Calculated properties

Task: estimate the r²SCAN result for the Y-Cu-Zn compound YCu$_{11}$Zn (space group C2/m, No. 12).
Answer: interband ε$_{2}$ at 0.5 eV 128, interband ε$_{2}$ at 0.75 eV 81, interband ε$_{2}$ at 1 eV 41, interband ε$_{2}$ at 1.25 eV 28, interband ε$_{2}$ at 1.5 eV 17 and interband ε$_{2}$ at 2 eV 11

Q: What does r2SCAN+U give for KMnP$_{4}$O$_{12}$ (space group C2/m, No. 12)?
A: The energy above the convex hull is 0.0 meV/atom and the theoretical density is 2.59 g/cc.

Task: estimate the r²SCAN result for La$_{3}$CoGaS$_{7}$ (lanthanum cobalt gallium sulfide) (space group P6$_{3}$, No. 173) (at T = 300 K).
Answer: frequency at 50% cumulative lattice thermal conductivity for 100 nm grains 38 cm⁻¹ and frequency at 90% cumulative lattice thermal conductivity for 100 nm grains 104 cm⁻¹

Q: What does r2SCAN+rVV10 with HSE06 band edges give for trigonal SnS$_{2}$(0001) deposited on monoclinic Zn$_{2}$V$_{2}$O$_{7}$(021)?
A: The valence band offset (SnS$_{2}$ relative to Zn$_{2}$V$_{2}$O$_{7}$) is 1.28 eV and the conduction band offset (SnS$_{2}$ relative to Zn$_{2}$V$_{2}$O$_{7}$) is 0.11 eV.

Q: What does r²SCAN give for the 189Os Mössbauer parameters of Gd$_{2}$OsIrP$_{2}$O$_{2}$ (space group P-4m2, No. 115)?
A: The Os Mössbauer isomer shift with respect to the ¹⁸⁹Ir source is 0.59 mm/s.

Q: What does r²SCAN give for cesium tetraperoxotantalate (space group I-42m, No. 121) (remark: signs depend on the cell's orientation)?
A: The frequency-doubling coefficient d$_{14}$ is -1.07 pm/V.

Q: What does r²SCAN give for Zr$_{2}$Pd$_{2}$InSb (zirconium palladium indium antimonide) (space group I-42d, No. 122) (remark: signs depend on the cell's orientation)?
A: The piezoelectric charge coefficient d14 is -1.5 pC/N and the piezoelectric charge coefficient d36 is -1.4 pC/N.

Task: estimate the r²SCAN result for RbMn(CN)$_{3}$ (space group P2$_{1}$/c, No. 14).
Answer: valence-band effective DOS at 300 K 4.9e+19 per cm³, energy separation to the next valence band of the same spin 0.05 eV and energy offset to the valence-band maximum of the other spin channel 0.73 eV

Q: What does r²SCAN give for the La-Mg-In compound LaMg$_{3}$In$_{2}$ (space group Immm, No. 71)?
A: The shortest In–In distance is 2.79 angstrom, the nearest-neighbour bond length d(Mg–In) is 2.84 angstrom and the nearest-neighbour bond length d(La–In) is 3.41 angstrom.

Task: estimate the r2SCAN+rVV10 result for Al$_{4}$B$_{6}$O$_{15}$ (space group P2$_{1}$, No. 4).
Answer: magnetic moment 0.0 Bohr magnetons per atom

Measurements on ZnTe (F-43m) find a surface energy of 0.56 J/m² ((110) face, fracture energy, fracture experiments).
Q: What does r2SCAN+rVV10 give for the (10-10) surface of wurtzite zinc telluride (space group P6$_{3}$mc, No. 186)?
A: The surface energy per unit area is 0.4 J/m^2.

Task: estimate the vdW-DF result for the Co-Pd compound Co$_{6}$Pd (space group I4/mmm, No. 139).
Answer: magnetic moment 1.5 Bohr magnetons per atom

Q: What does r2SCAN+U give for MnCrNbO$_{6}$ (manganese chromium niobium oxide) (space group P4$_{2}$nm, No. 102)?
A: The mean Bader charge on manganese atoms is 2.06 e, the mean Bader charge on chromium atoms is 1.94 e, the mean Bader charge on niobium atoms is 2.90 e and the mean Bader charge on oxygen atoms is -1.15 e.

Task: estimate the HSE06 result for La on Zr's site next to La on Zr's site in monoclinic ZrO2 (space group P21/c) (remark: the host may rearrange around La_Zr–La_Zr(+2); shallow levels aren't counted).
Answer: most positive stable net charge 2 e

Q: What does HSE06+D3 give for CH4N2S (space group Pmc21)?
A: The theoretical E$_{gap}$ is 4.6 eV.

Q: What does r2SCAN+U give for TlMnAlF$_{6}$ (thallium manganese aluminum fluoride) (space group Imma, No. 74)?
A: The mean-field critical temperature is 20 K, the Θ$_{CW}$ is -20 K, the magnon bandwidth W is 2.1 meV and the max. magnon speed is 1.1 km/s.

Task: estimate the r2SCAN with HSE06 band edges result for a vacant In site (Va$_\text{In}$) in indium germanate (space group Fd-3m, No. 227).
Answer: (3+/2+) CTL above the VBM 0.30 eV, (3+/2+) CTL below the CBM 2.79 eV, (2−/3−) CTL above the VBM 1.49 eV and (2−/3−) CTL below the CBM 1.59 eV

Task: estimate the r2SCAN+U result for BaSrFe4O8 (space group P-31m).
Answer: conduction-band density-of-states effective mass 32 m₀, effective conduction band density of states (300 K) 4.6e+21 per cm³, energy distance to the next-lowest conduction band with the same spin orientation 0.00 eV, hole effective mass 4.8 m₀, m$_{dh}$* 9.7 m₀ and valence-band effective DOS at 300 K 7.5e+20 per cm³

Task: estimate the r2SCAN shifted to the HSE06 gap result for CaHfS3 (space group Pnma).
Answer: refractive index along the a axis at 589 nm 3.06, n$_{b}$(589 nm) 2.99 and index of refraction for c-polarized light (589 nm) 2.96

Task: estimate the HSE06 result for SrAgAuSnS4 (space group I-4).
Answer: theoretical E$_{gap}$ 0.0 eV

Q: What does r²SCAN give for the Sc-Ru-Ir compound Sc$_{4}$Ru$_{3}$Ir (space group I4/mmm, No. 139)?
A: The mean Bader charge on scandium atoms is 1.52 e, the mean Bader charge on ruthenium atoms is -1.39 e and the mean Bader charge on iridium atoms is -1.89 e.

Q: What does r²SCAN give for ordered Mg$_{0.8}$Zn$_{0.2}$Ga (space group P4/mmm, No. 123)?
A: The L* is 90, the CIELAB a* is 11, the b* (CIELAB color) is 4 and the C* is 12.

Task: estimate the r2SCAN+rVV10 result for an orthorhombic IrSi(010)/tetragonal Ti$_{2}$N(210) stack.
Answer: work of separation 4.11 J/m^2, closest atomic contact across the interface 1.93 angstrom and work function difference (IrSi minus Ti$_{2}$N) 0.93 eV

Task: estimate the r2SCAN+SOC result for hole transport in Ga$_{2}$Ge$_{2}$O$_{7}$ (space group P2$_{1}$/c, No. 14).
Answer: 300 K Seebeck coefficient when doped to 1e+18 carriers per cubic centimeter 780 uV/K, 300 K Seebeck coefficient when doped to 1e+19 carriers per cubic centimeter 582 uV/K, 300 K Seebeck coefficient when doped to 1e+20 carriers per cubic centimeter 384 uV/K and 300 K Seebeck coefficient when doped to 1e+21 carriers per cubic centimeter 191 uV/K

Q: What does r²SCAN give for Yb5Pt2 (space group C2/c)?
A: The mean Bader charge on ytterbium atoms is 1.00 e and the mean Bader charge on platinum atoms is -2.51 e.

Q: What does r²SCAN give for the Zn-Ga-Al compound ZnGa$_{8}$Al$_{2}$ (space group C2/m, No. 12)?
A: The elastic stiffness constant C$_{44}$ is 10.5 GPa, the elastic stiffness constant C$_{55}$ is 5.4 GPa, the elastic stiffness constant C$_{66}$ is 8.5 GPa, the elastic stiffness constant C$_{15}$ is -5.2 GPa, the elastic stiffness constant C$_{25}$ is 0.2 GPa and the elastic stiffness constant C$_{35}$ is -4.4 GPa.

Task: estimate the r²SCAN result for HT-clinoenstatite magnesium metasilicate (at T = 600 K).
Answer: κ$_{lat}$ (a axis) 3.7 W m⁻¹ K⁻¹, κ$_{lat}$ (b axis) 3.3 W m⁻¹ K⁻¹ and κ$_{lat}$ (c axis) 6.3 W m⁻¹ K⁻¹

Q: What does r²SCAN give for Sc$_{4}$GaSnO (scandium gallium tin oxide) (space group Cmcm, No. 63)?
A: The μ_0M_s is 0.085 T and the spin polarization P at the Fermi energy is 78 %.

Task: estimate the r2SCAN+rVV10 result for a trigonal Sm$_{2}$O$_{2}$S(0001)/cubic AlP(110) stack, lattice match 4.
Answer: work of separation 0.900 J/m^2, closest atomic contact across the interface 1.77 angstrom and interfacial dipole shift -1.66 eV

Task: estimate the r²SCAN result for hexagonal BaTcO$_{3}$ (at T = 600 K).
Answer: frequency at 50% cumulative lattice thermal conductivity for 100 nm grains 69 cm⁻¹ and frequency at 90% cumulative lattice thermal conductivity for 100 nm grains 232 cm⁻¹

Q: What does r²SCAN give for AcWO$_{4}$Br (space group C2/m, No. 12)?
A: The electric field gradient V$_{zz}$ at Ac is 5.75 ×10²¹ V/m², the asymmetry parameter of the electric field gradient at Ac is 0.34, the electric field gradient V$_{zz}$ at W is 16.6 ×10²¹ V/m², the asymmetry parameter of the electric field gradient at W is 0.33, the electric field gradient V$_{zz}$ at Br is 6.07 ×10²¹ V/m² and the asymmetry parameter of the electric field gradient at Br is 0.02.

Q: What does BEEF-vdW give for Zr2Co2Sn (space group P4/mbm)?
A: The cell volume per atom is 17 Å^3/atom.